Calculated properties

Formula & Symmetry & Theory & Bare plasma frequency ω$_{pl}$ [eV] & Square root of the mean-square Fermi velocity [×10⁵ m/s] & ρ$_{0λ}$ product [×10⁻¹⁶ Ω m²] & Lowest plasma frequency ω$_{p}$ [eV] & Maximum plasma energy ħω_p [eV] & Figure of merit ρλ along the optimal transport axis [×10⁻¹⁶ Ω m²] \\
\hline
AlAm3O5 & I4/mcm & r2SCAN & 0.60 & 0.57 & 86.3 & 0.45 & 0.67 & 71.9 \\